{"compound": "SbSe2", "space_group": "C2/m", "method": "PET-MAD-S 1.6+D3(BJ) (machine-learned potential)", "volume of the unit cell [Å³]": 662.5, "number of atoms in the cell": 24, "volume per atom [Å³]": 27.60}
{"compound": "TiSi2Se6", "space_group": "P-31m", "method": "HISS", "volume of the unit cell (Z = 1) [Å³]": 180.5, "volume per atom [Å³]": 20.05}